## hexagonal antiperovskite LiBa3N
r²SCAN results
conventional cell volume: 408.8 Å³
number of atoms in the cell: 10

## Hf1 Sn2 Te6 (P-3m1, No. 164)
HSE06+D3(BJ) results
unit cell volume: 265.4 Å³
number of formula units Z: 1

## W4Si3Ge (C2/m)
r²SCAN results
conventional cell volume: 238.2 Å³
number of atoms in the cell: 16
volume per atom: 14.89 Å³

## In4AlPAs4 (I4mm)
PET-OMAD-S (machine-learned potential) results
conventional cell volume: 426.8 Å³
number of formula units Z: 2

## Mn1 S3 Sc2 (Immm, No. 71)
PBEsol results
remark: not the ground state
unit-cell volume: 201.5 Å³
number of formula units Z: 2
volume per atom: 16.79 Å³

## Ba1 Cd1 P2 Sr1 (Cmc21, No. 36)
HSEsol results
unit cell volume (Z = 4): 553.4 Å³

## Cs1 Hf4 N10 Rb1 Zr4 (P2/m, No. 10)
r2SCAN+rVV10 results
volume of the unit cell: 272.4 Å³
number of formula units Z: 1
volume per atom: 13.62 Å³

## Mg15Ni7Al8O15 (P4/mmm)
r²SCAN results
volume of the conventional unit cell: 460.8 Å³
number of formula units Z: 1

## Ge4 Si1 Sn1 (Imm2, No. 44)
PBEsol results
unit cell volume (Z = 2): 290.0 Å³

## Au1 P1 Sr2 (R-3m, No. 166)
rMS-RPBEl results
volume of the unit cell (hexagonal axes, 12 atoms): 399.0 Å³

## Mn6GeSi (P-6m2)
r²SCAN results
unit cell volume: 104.9 Å³
number of atoms in the cell: 8
volume per atom: 13.11 Å³

## Al1 N5 Sc4 (C2/m, No. 12)
PET-OMat-S (machine-learned potential) results
unit-cell volume: 219.4 Å³
number of formula units Z: 2
volume per atom: 10.97 Å³

## NaI (sodium iodide) (Fm-3m, No. 225)
PET-OMAD-S (machine-learned potential) results
conventional cell volume (Z = 4): 263.2 Å³
volume per atom: 32.90 Å³

## rocksalt lead(II) selenide
PET-OMat-S (machine-learned potential) results
volume of the conventional unit cell: 240.3 Å³
number of atoms in the cell: 8
volume per atom: 30.04 Å³

## LiRuF6 (R-3)
r²SCAN results
unit cell volume (hexagonal axes, Z = 3): 295.4 Å³

## In1 Nb1 Ru2 (Fm-3m, No. 225)
PBEsol results
unit-cell volume (Z = 4): 250.6 Å³

## Cu2 Fe1 Rh2 (R-3m, No. 166)
r²SCAN results
cell volume (hexagonal axes): 191.5 Å³
number of formula units Z: 3
volume per atom: 12.77 Å³

## ordered NbAs0.25P0.75 (Pmm2, No. 25)
PET-OMat-S (machine-learned potential) results
unit cell volume (8 atoms): 132.8 Å³
volume per atom: 16.59 Å³

## In3 Sn3 Y2 (Pmmm, No. 47)
r²SCAN results
volume of the conventional unit cell (8 atoms): 202.3 Å³

## AgAu7In2Bi2 (C2/m)
r²SCAN results
cell volume V (24 atoms): 531.8 Å³

## Al1 In1 N2 (P-4m2, No. 115)
MACE-MPA-0 (machine-learned potential) results
cell volume: 51.74 Å³
number of formula units Z: 1

## HfSb2 (I4/mcm)
MACE-MPA-0 (machine-learned potential) results
unit cell volume (12 atoms): 286.5 Å³
volume per atom: 23.88 Å³

## AgCuSe (copper silver selenide) (Cmcm, No. 63)
LDA results
unit cell volume: 220.1 Å³
number of formula units Z: 4

## B2 La1 Pt8 Y1 (P6/mmm, No. 191)
r²SCAN results
cell volume: 196.8 Å³
number of formula units Z: 1

## Al1 B2 P2 Sb1 (P3m1, No. 156)
HISS results
volume of the unit cell: 98.83 Å³
number of atoms in the cell: 6

## Cu2 O2 Pb1 (C2/c, No. 15)
MS2 results
cell volume V (Z = 4): 292.0 Å³

## Be3 Pb1 S1 Se2 Te1 (Cm, No. 8)
MACE-MPA-0 (machine-learned potential) results
cell volume V (16 atoms): 354.9 Å³

## fluorite-type cobalt disilicide (Fm-3m, No. 225)
PET-OMat-S (machine-learned potential) results
volume of the conventional unit cell (12 atoms): 153.7 Å³
volume per atom: 12.81 Å³

## V4CrCo3 (P4/mmm)
PET-OMat-S (machine-learned potential) results
cell volume (8 atoms): 97.47 Å³
volume per atom: 12.18 Å³

## PtGeS (Pca21)
HSE06 results
volume of the unit cell: 202.7 Å³
number of formula units Z: 4
volume per atom: 16.89 Å³

## B2 Nb1 W1 (Amm2, No. 38)
OFR2 results
volume of the unit cell: 86.06 Å³
number of atoms in the cell: 8

## Nb2FeNiSn2 (I-42d)
PET-OMat-S (machine-learned potential) results
unit cell volume (Z = 4): 430.5 Å³
volume per atom: 17.94 Å³